| crystal | space group | case | method | r2SCAN superconducting critical temperature from the anisotropic Eliashberg equations with any spin–orbit coupling (SOC) correction applied [K] |
|---|---|---|---|---|
| ordered Ga0.25Al0.75 | R-3m, no. 166 | spin-orbit: if heavy | anisotropic Eliashberg theory in r²SCAN | 2.1 |